First-principles data

- V4MoMn5 (P4/mmm): DFT-r2SCAN Js 0.22 T, spin polarisation P(EF) 17 %
- Hg3Zn3Se5Te (P3m1): SevenNet-0 (machine-learned potential) bulk modulus B 45 GPa
- Ca3Au2Ge (Cmmm): DFT-r2SCAN reflectivity at 450 nm 47 %, reflectivity at 550 nm 60 %, reflectivity at 633 nm 64 %, reflectivity at 650 nm 67 %
- Zr3Ru4Ga (P4/mmm): DFT-r2SCAN principal component of the electric field gradient at the gallium site -4.71 ×10²¹ V/m², EFG asymmetry (Ga) 0.00, abs(CQ) for Ga 19.5 MHz, highest ν_NQR(Ga) 9.73 MHz
- IrSbAs (P21/c), Ir vacancy, in the growth that favours it most: r2SCAN with HSE06 band edges (remark: further charges may be stable) defect formation energy E^f for a mid-gap Fermi level 2.94 eV
- ilmenite-type TiSnO3 (R-3): r2SCAN+U+rVV10 net magnetization 0.00 μB/atom
- Ni50Ta30B20 metallic glass: DFT-r2SCAN (remark: a learned potential made the glass; this method failed its lab check) total thermal conductivity κ_tot at T = 300 K 4.52 W/m·K, κel(300 K) 4.00 W/m·K, κph at 300 K 0.52 W/m·K
- LaMg2InGe (I4mm): DFT-r2SCAN ε′(633 nm) 0.26, imaginary part of the dielectric function at 633 nm 19
- Zn2Pb2SeS3 (Pm): DFT (LDA) V/N 23.2 Å^3/atom
- Y3CuPbS7 (P63): DFT (LDA) (remark: doubtful: it includes the strain energy of another functional's geometry) formation energy per atom -1.54 eV/atom
- Mn2FeSn3 (Cmmm): r2SCAN+rVV10 max. atomic moment 3.26 μ_B, Js 0.00 T, absolute spin polarisation at the Fermi level 0.00 %, E(lowest non-FM order) − E(FM) -9 meV per magnetic atom
- SrSb2 (P21/m): HSE06+SOC intrinsic charge-carrier density (ni, 300 K) 1.2e+18 per cm³, intrinsic charge-carrier density (ni, 600 K) 1.3e+19 per cm³, intrinsic charge-carrier density (ni, 900 K) 4.4e+19 per cm³
- ThGe(100) on indium(110): r2SCAN+rVV10 work of separation 1.30 J/m^2, closest atomic contact across the interface 2.99 Å, contact potential across the interface -0.31 eV
- Ru2Ni2GeSi (P4mm): DFT-r2SCAN theoretical energy band gap 0.00 eV
- InGaP2(110)–titanium digermanide interface: r2SCAN with HSE06 band edges (remark: this method failed a lab check: a barrier's change between two contacts on one III–V crystal; this method failed a lab check: a barrier's change between two nitrides or other such compounds on Si or Ge) electron injection barrier 0.70 eV, hole injection barrier 1.04 eV
- Ti6RuZn5 (Cmmm): DFT-r2SCAN V/N 15.1 Å^3/atom
- Ni5AlSe2 (I4/mmm), +0.75% biaxial strain in the (001) plane: vdW-DF-cx density of states within about 0.2 eV of the Fermi energy 0.583 states/eV per atom
- Ca2Fe2O5 (Pnma), temperature: 300 K: r2SCAN+U lattice thermal conductivity (kL) 3.6 W/m·K, isotopically pure lattice thermal conductivity 3.6 W/m·K, lattice thermal conductivity including grain-boundary scattering (100 nm grains) 2.7 W/m·K, lattice contribution to the thermal diffusivity 1.4 mm²/s, ρc_v 2.66 MJ/(m³ K), Cv-weighted anharmonic phonon linewidth as % of frequency 3.4
- iridium(111)/calcium stannate (001): r2SCAN+rVV10 (remark: this method failed a lab check: a work of adhesion's change between two substrates) work of separation 1.83 J/m^2, interfacial work of adhesion (bounded above by 2γ of the metal) 1.83 J/m^2, Young contact angle θY 112 °
- Mn3Co4Ge (P4/mmm): DFT-r2SCAN V/N 11.5 Å^3/atom
- Ni9InSb2 (P4/mmm): DFT-r2SCAN formation energy per atom -0.10 eV/atom
- alpha-quartz GeO2 (P3121), Y on Ge's site next to a vacancy of O: DFT-r2SCAN (remark: the host may rearrange around Y_Ge–v_O(-1); Y_Ge can rearrange into a lower defect) E_bind (positive if bound) for (Y_Ge–V_O) (q = -1) from Y_Ge (q = -1) + V_O (q = 0) 0.40 eV
- Pt2Ge on InGaP2(001): DFT-r2SCAN interfacial energy γ 0.27 J/m^2
- YbPdPb (P-62m): DFT-r2SCAN G 27.9 GPa, Young's modulus E 74.5 GPa, Poisson ratio (ν) 0.33, density ρ 11.9 g cm⁻³, inverse volume compressibility 72.9 GPa, Ranganathan–Ostoja-Starzewski anisotropy index 1.0